Computed values

r²SCAN predicts that CaAl2Si2-type BaCd2As2 (P-3m1) has a mean atomic volume of 27.7 Å³/atom.
r²SCAN gives Ba3Pt3Sn (Cmcm, no. 63) an ε2^inter(3 eV) of 9.0 and an ε2^inter(5 eV) of 6.0.
r²SCAN gives BaAu3 (Pmmm, no. 47) a hyperbolic bandwidth of 0.00 eV and an average interband dielectric loss factor ε″ over the 800–2500 nm band of 6.6.
r²SCAN predicts that TaCr2InB4 (Pmmm, no. 47) has a crystallographic density Dx of 9.023 g/cm³, a nearest-neighbor distance averaged over all atoms of 2.026 Å, a unit cell dimension a of 3.012 Å, a lattice constant b of 3.079 Å, a unit cell dimension c of 8.791 Å and an average distance from the Ta site to its 12 nearest neighbors of 2.380 Å.
r²SCAN predicts that Sc2ZrN2 (R-3m, no. 166) (remark: metallic, and in good metals electrons carry most of the heat) has a PBEsol Wiedemann-Franz electronic thermal conductivity κel at 300 K of 33 W/m-K, a K/G of 2.23, a longitudinal sound velocity of 6.78 km/s, a transverse speed of sound of 3.59 km/s, a Debye sound velocity vD of 4.01 km/s, a Debye temperature θD of 490 K and a lower limit of lattice thermal conductivity of 1.3 W/m-K.
PET-OMAD-S (machine-learned potential) predicts that S_P (site 2 of 2) in ZrP (R3m, no. 160) (1 of 14 replaced) has a ΔE_sub of -0.48 eV.
r²SCAN+rVV10 gives Rb2InAlSe4 (Fddd) a Bader partial charge averaged over Rb sites of 0.84 e, a Bader partial charge averaged over In sites of 1.05 e, a Bader partial charge averaged over Al sites of 2.22 e and a Bader partial charge averaged over Se sites of -1.24 e.
HSE06 gives AcWN3 (R3c, no. 161) a theoretical direct band gap of 1.84 eV.
r²SCAN gives InS (P3m1, no. 156) a theoretical Kane energy parameter of the lowest vertical band-to-band transition of 2.50 eV.
r²SCAN+U gives Cu3Ru4O12 (Im-3, no. 204) a magnetic moment of 0.37 μB per atom.
r²SCAN+rVV10 predicts that PtAsS4 (C2/m, no. 12) (300 K) (remark: metallic, and in good metals electrons carry most of the heat; the lattice part leaves out scattering by electrons, so may be too high) has a κ_lat (a axis) of 1.5 W/m-K, a b-direction phonon thermal conductivity kph of 8.9 W/m-K and a lattice part of the thermal conductivity along c of 12 W/m-K.
r²SCAN and HSE06 predicts that Cr2VS4 (Cm) (remark: signs depend on the cell's orientation) has a piezo constant e11 of 0.19 C/m², a piezo constant e12 of 0.00 C/m², a piezo constant e13 of -0.32 C/m², a piezo constant e15 of -0.38 C/m², a piezo constant e24 of -0.14 C/m² and a piezo constant e26 of 0.04 C/m².
r²SCAN+rVV10 predicts that V8N(100) on Ba2NF(10-14) (remark: this method failed a lab check: work of separation) has a work of separation (WoS) of 2.06 J/m2.
r²SCAN gives LaRu2PN (Cmcm, no. 63) a Tc using a Morel–Anderson pseudopotential μ* of 0.10 of 10 K and a Tc using a Morel–Anderson pseudopotential μ* of 0.16 of 6.3 K.
r²SCAN gives EuAt2·2H2O (C2/c) a Bader partial charge averaged over Eu sites of 1.59 e, a Bader partial charge averaged over O sites of -1.27 e, a Bader partial charge averaged over H sites of 0.59 e and a Bader partial charge averaged over At sites of -0.71 e.
r²SCAN+U predicts that MnV2O7 (Pa-3, no. 205) has a largest atom-resolved magnetic moment of 2.46 μ_B, a net magnetization of 0.00 T and a min(E_non-FM) − EFM of -10 meV per magnetic atom.
PBEsol + SOC gives mitrofanovite Pt3Te4 a ħω_p,a of 4.9 eV and a plasma energy along the c axis of 3.0 eV.
r²SCAN gives CoRu4Ga5 (P4/mmm, no. 123) a Co 3d partial density of states at the Fermi level per eV per Co atom of 0.72, a Ru 4d partial density of states at the Fermi level per eV per Ru atom of 1.55, a Ga 4s partial density of states at the Fermi level per eV per Ga atom of 0.008 and a Ga 4p partial density of states at the Fermi level per eV per Ga atom of 0.13.
HSE06+D3 predicts that Li2TeIBr5 (Cm, no. 8) has a highest phonon frequency at q = 0 for the cell used in the calculation of 263.7 1/cm and an E_mix (ref. Li2TeI6 and Li2TeBr6, both P-31m) of 1.936 meV atom⁻¹.
r²SCAN gives MnSc3Se6 (R3, no. 146) a magnetic moment of 0.40 μB per atom.
r²SCAN gives NiRuIr2 (P4/mmm, no. 123) a reflectivity for light of wavelength 450 nm of 72 %, a reflectivity for light of wavelength 550 nm of 76 %, a reflectivity for light of wavelength 633 nm of 76 % and a reflectivity for light of wavelength 650 nm of 76 %.
r²SCAN+U predicts that SrAg2MnV2O8 (C2/c) has a net magnetization of 0.31 T.
r²SCAN predicts that NiRhCu2 (P4mm, no. 99) has an EFG Vzz (Ni) of -0.75 ×10²¹ V/m², an electric field gradient asymmetry η at the nickel nucleus of 0.00, a magnitude of CQ(Ni) of 2.96 MHz, a frequency of the uppermost Ni NQR line of 1.48 MHz, an EFG Vzz (Rh) of -1.64 ×10²¹ V/m² and an electric field gradient asymmetry η at the rhodium nucleus of 0.00.
r²SCAN + SOC predicts that ZnSnAsP (I212121, no. 24) (remark: The undoped crystal's own electrons and holes change the coefficient by 10 μV/K or more up to 10¹⁸ per cm³ at 900 K, and the second set's often at heavier doping and lower temperature too. Those values hang on the gap, and on giving electrons and holes the same relaxation time. r2SCAN usually makes a gap too narrow. HSE06 gives these bands a gap of 1.13 eV) has a thermoelectric power of the undoped crystal parallel to the a axis at 600 K of -408 uV/K, a thermoelectric power of the undoped crystal parallel to the a axis at 900 K of -260 uV/K, an undoped thermopower at 600 K with ∇T along b of -404 uV/K, an undoped thermopower at 900 K with ∇T along b of -255 uV/K, a Sc (undoped, 600 K) of -405 uV/K and a Sc (undoped, 900 K) of -252 uV/K.